Computed values

CsO$_4$Pu (P4/mbm, No. 127); r²SCAN; largest atomic moment: 0.97 μB; magnetisation: 0.00 T; lead of parallel spins over the best other order: -11.9 meV per magnetic atom
Na2CoIrS4 (P-3m1), (01-14) surface, no spin; r²SCAN+rVV10; surface ionization energy: 4.2 eV
La$_3$PbTe$_4$ (Pm$\bar{3}$m, No. 221); rev-vdW-DF2; density of states within about 0.4 eV of the Fermi level: 0.583 states/eV per atom; highest zone-centre vibration of the computed cell: 140.8 cm⁻¹
PbRh (P6$_3$/mmc, No. 194); PBEsol with the coupling to phonons; Sommerfeld coefficient γ: 2.33 mJ/(mol K²)
Cr$_5$InS$_8$ (Cm, No. 8); r²SCAN; density: 4.04 g/cm³; energy above competing phases: -2 meV/atom; cohesive energy: 4.09 eV/atom
Si$_3$Sn (P$\bar{4}$m2, No. 115); GFN1-xTB (tight binding); volume: 24 Å³/atom
AgGe$_2$Li$_2$ (I4$_1$/amd, No. 141); linear response in PBEsol; electron-phonon coupling λ: 0.30
Fe$_{17}$La$_2$ (R$\bar{3}$m, No. 166); r²SCAN; largest atomic moment: 2.94 μB; magnetisation: 1.87 T; size of the spin polarisation at Fermi level: 54 %; lead of parallel spins over the best other order: 147 meV per magnetic atom
CdMgSr$_6$ (P4/mmm, No. 123); GGA-PBEsol; logarithmic mean energy of the phonons that couple: 8.8 meV; product of λ and the phonons' mean square energy: 23 meV²
LiCaFeAs2 (P21/c); r²SCAN; largest atomic moment: 3.24 μB; magnetisation: 0.00 T; lead of parallel spins over the best other order: -367 meV per magnetic atom
CNTi$_2$ (R3m, No. 160); r²SCAN; formation energy: -1.1 eV/atom
Sb$_2$Te$_3$ (antimony telluride) (R$\bar{3}$m, No. 166), 2D slab, 1 layer; PET-OMat-S+D3(BJ) (machine-learned potential); cleavage energy: 0.4 J/m2
Zr3ReIn2 (P4/mmm); r²SCAN; density: 9.15 g/cm³; energy above competing phases: 35 meV/atom; states at Fermi level: 0.45 per eV per atom
zincblende boron arsenide, at 6 GPa; GGA-PBEsol; hole mass (harmonic mean over directions): 0.232 m_e
BaLa$_2$O$_4$ (P6$_3$/mmc, No. 194); r²SCAN, harmonic; lowest optical phonon at Γ (negative if imaginary) by r2SCAN: 33 cm⁻¹; highest phonon at Γ without the LO shift by r2SCAN: 510 cm⁻¹; lowest phonon among the waves that double the cell (negative if imaginary) by r2SCAN: 20 cm⁻¹; most imaginary phonon (negative, or 0 if there is none) by r2SCAN: 0 cm⁻¹; top of the phonon spectrum by r2SCAN: 537 cm⁻¹; mean phonon frequency by r2SCAN: 230 cm⁻¹
Hg$_2$InMg$_3$ (Pmma, No. 51); r²SCAN; share of sunlight that a flat surface absorbs: 13 %; plasmonic quality −ε1/ε2 at 250 nm: 3.39; reflectance at 250 nm: 81 %; transmittance of daylight through a film 10 nm thick: 30 %; contrast of the reflectance between polarisations at 250 nm: 1 points